Crystal  Space group  Case  Method  Remark  Substitution energy [eV]
Hf2MnB2  P4/mbm  Re substituting for Mn, 1 in 6  HSE06 hybrid DFT  -  -2.1
Mg₃TiRh₄  P4/mmm, #123  Fe_Rh, site fraction 1/16  DFT (PBEsol)  -  1.9
La2Ni4GeP3  Cmm2  Sb substituting for P (site 3 of 3), 1 in 9  HSE06 hybrid DFT  -  0.6
Al7P4As3  R3  Ge substituting for P (site 2 of 2), 1 in 12  r2SCAN+SOC  -  2.6
TaMoSiC₃  P3m1, #156  B_C (next to 3 Mo and 1 Ta), site fraction 1/12  PET-OMat-S (machine-learned potential)  -  0.7
LaGa₆  P4/nbm, #125  Ge_Ga (5-fold site), site fraction 1/24  PET-MAD-S 1.6 (machine-learned potential)  doubtful  0.4
MgTiFe₄  F4̄3m, #216  Ag_Mg, site fraction 1/4  DFT-LDA  doubtful: it includes the strain energy of another functional's geometry  0.8
PtNi₅Ga₂  I4/mmm, #139  Co_Pt, site fraction 1/4  r2SCAN meta-GGA  -  0.7
stannite Cu₂CdSnSe₄  -  Bi_Sn, site fraction 1/4  PET-OMAD-S (machine-learned potential)  -  0.9
YScIn₂N₄  C2/m, #12  Lu_Sc, site fraction 1/4  r2SCAN+rVV10+SOC  doubtful: it includes the strain energy of another functional's geometry  0.0
Co₃Si  I4/mcm, #140  Zn_Si, site fraction 1/8  HSE06 hybrid DFT  doubtful: it includes the strain energy of another functional's geometry  0.6
Mo₃S₅Se  P3m1, #156  Bi_Mo (site 2 of 3), site fraction 1/12  MACE-MPA-0 (machine-learned potential)  doubtful: it includes the strain energy of another functional's geometry  6.1